{"compound": "Mg6Bi3Sb", "space_group": "#8", "method": "PET-OMAD-S (machine-learned potential)", "polycrystalline shear wave velocity [km s⁻¹]": 1.704, "Debye characteristic temperature from elastic data [K]": 189.2}
{"compound": "MoTaW2", "space_group": "#123", "system": "in the TiTaW2 lattice", "method": "DFT-PBEsol", "resistivity–mean free path product in the basal plane [10⁻¹⁶ Ω m²]": 9.992, "c-axis resistivity scaling figure of merit (ρ0λ) [10⁻¹⁶ Ω m²]": 9.754}